Computed values

compound  symmetry  system  theory  remark  result  measured
hexagonal Mn3Ge  -  +1.5% axial strain along [0001] at fixed cross-section  MS-PBEl  -  average DOS within approximately ±0.2 eV of the Fermi level 0.709 states/eV per atom; spin polarization near the Fermi level -17.67 %; largest on-site spin moment 3.334 Bohr magnetons  unstrained Mn3Ge (hexagonal, P63/mmc): ordered moment 2 μB (for Mn, neutron diffraction)
tetragonal ordered Cd0.8Hg0.2O  I4/m  -  LDA  -  lowest zone-center optical phonon frequency (negative if imaginary) 82.89 cm⁻¹  -
monoclinic RbLiMoCl6  C2  -  r²SCAN+U+rVV10  -  E_form -1.57 eV atom⁻¹  -
Sm3MnGaS7  P63  -  r2SCAN  -  Curie-Weiss temperature ΘCW (4f moments not included) -389 K; min. magnon speed 1.3 km/s  -
orthorhombic KLiPu2O4  Cmcm  -  r2SCAN  -  V/N 15.6 Å³ per atom  -
orthorhombic Sc3Zn2Sn  Cmmm  -  r2SCAN  -  shortest Sc–Zn bond length 2.82 Å; shortest Sc–Sn bond length 2.95 Å  -
tetragonal Zr2ReRh  P4/mmm  -  GAM  without LO-TO splitting  highest Γ-point phonon frequency 264 cm⁻¹  -
orthorhombic TmPdZn  Pnma  -  r2SCAN  -  C11 139 GPa; C12 99.9 GPa; C13 67.3 GPa; C22 113 GPa; C23 98.8 GPa; C33 153 GPa  -
tetragonal La4Pd3Bi8  P-4m2  -  r²SCAN+rVV10  -  occupation n_5d per La atom 2.1; occupation n_4f per La atom 0.2; centre of gravity of the occupied La 4f states with respect to the Fermi energy -1.47 eV; occupation n_4d per Pd atom 9.3; centre of gravity of the occupied Pd 4d states with respect to the Fermi energy -3.04 eV; occupation n_6s per Bi atom 1.7  -
tetragonal Y4RuCo  I422  -  PBEsol  -  elastic constant C33 117.8 GPa; elastic constant C44 2.53 GPa; Hill-averaged Poisson ratio 0.418  -
orthorhombic Nb3Co5  Cmmm  -  r2SCAN  -  interband ε2 at 3 eV 27; interband ε2 at 5 eV 11  -
B4C  P1  -  r2SCAN  -  B 2p projected DOS at the Fermi level (states/eV per B atom) 0.036; C 2p projected DOS at the Fermi level (states/eV per C atom) 0.24  -
Al5As3S3  Pmm2  -  HSEsol  -  V/N 22.5 Å³ per atom  -
monoclinic La4N2Te2S  C2/m  at 300 kelvin  r²SCAN+rVV10  -  κ_lat (a axis) 2.8 W m⁻¹ K⁻¹; κL,b 5.5 W m⁻¹ K⁻¹; c-axis lattice thermal conductivity 2.3 W m⁻¹ K⁻¹  -
Ba2YOsO6  Fm-3m  at 600 K  r2SCAN  -  phonon thermal conductivity (κph) 3.1 W m⁻¹ K⁻¹; isotopically pure lattice thermal conductivity 3.1 W m⁻¹ K⁻¹; polycrystalline lattice thermal conductivity (100 nm grain size) 2.6 W m⁻¹ K⁻¹; lattice component of thermal diffusivity 1.2 mm²/s; CV/V 2.67 MJ/(m³ K); heat-capacity-weighted anharmonic phonon linewidth as a percentage of frequency 3.5  -
triclinic Rb2Pb4O7  P-1  -  r²SCAN + spin-orbit coupling  -  spin-orbit-induced spin splitting in the valence band 0.00 meV; valence-band spin-splitting strength αv 0.00 eV Å; CB spin splitting 0.00 meV; spin-splitting coefficient α for conduction electrons 0.00 eV Å  -